With r²SCAN, we obtain for BiMgTiO5 (P2_1/c) a Bi 6s partial density of states at the Fermi level per eV per Bi atom of 0.30, a Bi 6p partial density of states at the Fermi level per eV per Bi atom of 0.027, a Ti 3d partial density of states at the Fermi level per eV per Ti atom of 0.14 and an O 2p partial density of states at the Fermi level per eV per O atom of 0.16.
With r²SCAN, we obtain for Ca6PdAg3 (P2_1/m) a Ca 3d partial density of states at the Fermi level per eV per Ca atom of 0.49, a Pd 4d partial density of states at the Fermi level per eV per Pd atom of 0.082 and an Ag 4d partial density of states at the Fermi level per eV per Ag atom of 0.025.
Calculations on Au4In2Bi3 (C2/m) with r2SCAN+rVV10 yield an Au 5d partial density of states at the Fermi level per eV per Au atom of 0.094, an In 5s partial density of states at the Fermi level per eV per In atom of 0.12, an In 5p partial density of states at the Fermi level per eV per In atom of 0.32, a Bi 6s partial density of states at the Fermi level per eV per Bi atom of 0.026 and a Bi 6p partial density of states at the Fermi level per eV per Bi atom of 0.65.
Calculations on Sr2Au3Sb (Fmmm) with r²SCAN yield a Sr 4d partial density of states at the Fermi level per eV per Sr atom of 0.37, an Au 5d partial density of states at the Fermi level per eV per Au atom of 0.072, a Sb 5s partial density of states at the Fermi level per eV per Sb atom of 0.020 and a Sb 5p partial density of states at the Fermi level per eV per Sb atom of 0.43.
Calculations on SrIr2Sn2 (I4/mmm) with r²SCAN yield a Sr 4d partial density of states at the Fermi level per eV per Sr atom of 0.23, an Ir 5d partial density of states at the Fermi level per eV per Ir atom of 0.28, a Sn 5s partial density of states at the Fermi level per eV per Sn atom of 0.034 and a Sn 5p partial density of states at the Fermi level per eV per Sn atom of 0.18.
With r²SCAN, we obtain for Sc5Sn3 (I4/mcm) a Sc 3d partial density of states at the Fermi level per eV per Sc atom of 0.72, a Sn 5s partial density of states at the Fermi level per eV per Sn atom of 0.005 and a Sn 5p partial density of states at the Fermi level per eV per Sn atom of 0.066.
With r²SCAN, we obtain for Sr5Rh2Zn5 (C2/m) a Sr 4d partial density of states at the Fermi level per eV per Sr atom of 0.58, a Rh 4d partial density of states at the Fermi level per eV per Rh atom of 0.38 and a Zn 3d partial density of states at the Fermi level per eV per Zn atom of 0.007.
Calculations on PuNiGa (P-62m) with r²SCAN yield a Pu 6d partial density of states at the Fermi level per eV per Pu atom of 0.23, a Pu 5f partial density of states at the Fermi level per eV per Pu atom of 1.71, a Ni 3d partial density of states at the Fermi level per eV per Ni atom of 0.31, a Ga 4s partial density of states at the Fermi level per eV per Ga atom of 0.018 and a Ga 4p partial density of states at the Fermi level per eV per Ga atom of 0.15.
With r²SCAN, we obtain for Ca2Pt3CuAs4 (P-4m2) a Ca 3d partial density of states at the Fermi level per eV per Ca atom of 0.14, a Pt 5d partial density of states at the Fermi level per eV per Pt atom of 0.23, a Cu 3d partial density of states at the Fermi level per eV per Cu atom of 0.11, an As 4s partial density of states at the Fermi level per eV per As atom of 0.037 and an As 4p partial density of states at the Fermi level per eV per As atom of 0.26.
With r²SCAN, we obtain for Y2FeIr4B4 (Fmmm) an Y 4d partial density of states at the Fermi level per eV per Y atom of 0.22, a Fe 3d partial density of states at the Fermi level per eV per Fe atom of 0.59, an Ir 5d partial density of states at the Fermi level per eV per Ir atom of 0.10 and a B 2p partial density of states at the Fermi level per eV per B atom of 0.066.
Calculations on FeNi9In2 (P4/mmm) with r²SCAN yield a Fe 3d partial density of states at the Fermi level per eV per Fe atom of 0.17, a Ni 3d partial density of states at the Fermi level per eV per Ni atom of 0.57, an In 5s partial density of states at the Fermi level per eV per In atom of 0.078 and an In 5p partial density of states at the Fermi level per eV per In atom of 0.15.
With r²SCAN, we obtain for CoS2 (C2/m) a Co 3d partial density of states at the Fermi level per eV per Co atom of 0.29 and a S 3p partial density of states at the Fermi level per eV per S atom of 0.13.
With r²SCAN, we obtain for Co3Ge (P6_3/mmc) a Co 3d partial density of states at the Fermi level per eV per Co atom of 0.96, a Ge 4s partial density of states at the Fermi level per eV per Ge atom of 0.081 and a Ge 4p partial density of states at the Fermi level per eV per Ge atom of 0.24.
Calculations on CaPd4AuSn2 (R-3m) with r²SCAN yield a Ca 3d partial density of states at the Fermi level per eV per Ca atom of 0.23, a Pd 4d partial density of states at the Fermi level per eV per Pd atom of 0.23, an Au 5d partial density of states at the Fermi level per eV per Au atom of 0.11, a Sn 5s partial density of states at the Fermi level per eV per Sn atom of 0.096 and a Sn 5p partial density of states at the Fermi level per eV per Sn atom of 0.46.
Calculations on PdAg2Zn9 (P-1) with r²SCAN yield a Pd 4d partial density of states at the Fermi level per eV per Pd atom of 0.12, an Ag 4d partial density of states at the Fermi level per eV per Ag atom of 0.034 and a Zn 3d partial density of states at the Fermi level per eV per Zn atom of 0.005.
With r²SCAN, we obtain for Th8In (I4/mmm) a Th 6d partial density of states at the Fermi level per eV per Th atom of 0.91, a Th 5f partial density of states at the Fermi level per eV per Th atom of 0.40, an In 5s partial density of states at the Fermi level per eV per In atom of 0.11 and an In 5p partial density of states at the Fermi level per eV per In atom of 0.37.
Calculations on Ag3ZnIn (P-1) with r²SCAN yield an Ag 4d partial density of states at the Fermi level per eV per Ag atom of 0.034, a Zn 3d partial density of states at the Fermi level per eV per Zn atom of 0.005, an In 5s partial density of states at the Fermi level per eV per In atom of 0.085 and an In 5p partial density of states at the Fermi level per eV per In atom of 0.36.
With r²SCAN, we obtain for Mg6InSn2 (Immm) an In 5s partial density of states at the Fermi level per eV per In atom of 0.10, an In 5p partial density of states at the Fermi level per eV per In atom of 0.40, a Sn 5s partial density of states at the Fermi level per eV per Sn atom of 0.063 and a Sn 5p partial density of states at the Fermi level per eV per Sn atom of 0.39.
Calculations on SrCo2Zn3 (P6/mmm) with r²SCAN yield a Sr 4d partial density of states at the Fermi level per eV per Sr atom of 0.38, a Co 3d partial density of states at the Fermi level per eV per Co atom of 0.46 and a Zn 3d partial density of states at the Fermi level per eV per Zn atom of 0.007.
With r²SCAN, we obtain for ScNiB2 (Pnma) a Sc 3d partial density of states at the Fermi level per eV per Sc atom of 0.56, a Ni 3d partial density of states at the Fermi level per eV per Ni atom of 0.40 and a B 2p partial density of states at the Fermi level per eV per B atom of 0.17.
Calculations on europium monoxide (Fm-3m) with r²SCAN yield a Eu 5d partial density of states at the Fermi level per eV per Eu atom of 0.076, a Eu 4f partial density of states at the Fermi level per eV per Eu atom of 0.80 and an O 2p partial density of states at the Fermi level per eV per O atom of 0.054.
Calculations on NaYCu2Sb2 (P-3m1) with r²SCAN yield an Y 4d partial density of states at the Fermi level per eV per Y atom of 0.38, a Cu 3d partial density of states at the Fermi level per eV per Cu atom of 0.038, a Sb 5s partial density of states at the Fermi level per eV per Sb atom of 0.007 and a Sb 5p partial density of states at the Fermi level per eV per Sb atom of 0.13.
Calculations on KEuSiS4 (P2_1/m) with r²SCAN yield a Eu 5d partial density of states at the Fermi level per eV per Eu atom of 0.068, a Eu 4f partial density of states at the Fermi level per eV per Eu atom of 2.79, a Si 3p partial density of states at the Fermi level per eV per Si atom of 0.008 and a S 3p partial density of states at the Fermi level per eV per S atom of 0.37.
With r²SCAN, we obtain for Ti4SiB (P4/mcc) a Ti 3d partial density of states at the Fermi level per eV per Ti atom of 1.04, a Si 3p partial density of states at the Fermi level per eV per Si atom of 0.13 and a B 2p partial density of states at the Fermi level per eV per B atom of 0.22.
With r²SCAN, we obtain for Ba2YZrO6 (Fm-3m) a Ba 5d partial density of states at the Fermi level per eV per Ba atom of 0.045, an Y 4d partial density of states at the Fermi level per eV per Y atom of 0.020, a Zr 4d partial density of states at the Fermi level per eV per Zr atom of 0.012 and an O 2p partial density of states at the Fermi level per eV per O atom of 0.80.
Calculations on RhGe13Si17P (P1) with r²SCAN yield a Rh 4d partial density of states at the Fermi level per eV per Rh atom of 0.13, a Ge 4s partial density of states at the Fermi level per eV per Ge atom of 0.005, a Ge 4p partial density of states at the Fermi level per eV per Ge atom of 0.013, a Si 3p partial density of states at the Fermi level per eV per Si atom of 0.013 and a P 3p partial density of states at the Fermi level per eV per P atom of 0.029.
With r²SCAN, we obtain for Fe3C-type Pd3Si a Pd 4d partial density of states at the Fermi level per eV per Pd atom of 0.14 and a Si 3p partial density of states at the Fermi level per eV per Si atom of 0.22.
Calculations on Mg3Rh2Ga4 (C2/m) with r²SCAN yield a Rh 4d partial density of states at the Fermi level per eV per Rh atom of 0.46, a Ga 4s partial density of states at the Fermi level per eV per Ga atom of 0.048 and a Ga 4p partial density of states at the Fermi level per eV per Ga atom of 0.39.
Calculations on Co2RuZnN (P4/mmm) with r²SCAN yield a Co 3d partial density of states at the Fermi level per eV per Co atom of 0.59, a Ru 4d partial density of states at the Fermi level per eV per Ru atom of 0.74, a Zn 3d partial density of states at the Fermi level per eV per Zn atom of 0.004 and a N 2p partial density of states at the Fermi level per eV per N atom of 0.16.
Calculations on W4Rh5Cu (Pmmm) with r²SCAN yield a W 5d partial density of states at the Fermi level per eV per W atom of 0.76, a Rh 4d partial density of states at the Fermi level per eV per Rh atom of 0.39 and a Cu 3d partial density of states at the Fermi level per eV per Cu atom of 0.21.
Calculations on RuZn8 (I4/mmm) with r²SCAN yield a Ru 4d partial density of states at the Fermi level per eV per Ru atom of 0.93 and a Zn 3d partial density of states at the Fermi level per eV per Zn atom of 0.008.
Calculations on LaScCu3 (Cmcm) with r²SCAN yield a La 5d partial density of states at the Fermi level per eV per La atom of 1.09, a La 4f partial density of states at the Fermi level per eV per La atom of 0.13, a Sc 3d partial density of states at the Fermi level per eV per Sc atom of 1.53 and a Cu 3d partial density of states at the Fermi level per eV per Cu atom of 0.082.